| Crystal | Symmetry | Functional | Result |
|---|---|---|---|
| CaO2 (calcium oxide) | Cmcm | BLYP | cell volume 180.6 Å³; number of formula units Z 4 |
| Fe-Pt-Pd-Ni compound Fe3Pt3Pd2Ni4 | Pmm2 | EAM (force field) | cell volume (12 atoms) 150.7 Å³ |